PBEsol gives tetragonal FeNi₅ in P4/mmm, tetragonal (biaxial ε∥ = +2%, (001) plane) a net magnetization of 0.95 μB per atom. N12 gives Co3CuNi2 in P3m1 a net magnetization of 0.94 μB per atom. r2SCAN predicts that cubic CoNiZnAl in F-43m, cubic has a net magnetization of 0.00 μB per atom. r²SCAN+rVV10 gives rhombohedral NiPtF₂ in R-3m, rhombohedral a net magnetization of 0.62 μB per atom. r²SCAN+rVV10 predicts that eta-trimanganese dinitride (-0.8% [001] uniaxial strain) has a net magnetization of 0.00 μB per atom. r2SCAN predicts that cubic La₃Au₃Sb₄ in I-43d, cubic has a net magnetization of 0.00 μB per atom. LDA predicts that tetragonal Mn₂Zr₂CSi₂ in I4/mmm, tetragonal has a net magnetization of 0.22 μB per atom. MS-B86bl gives Ag2Co5Cu in Cmmm a net magnetization of 1.12 μB per atom.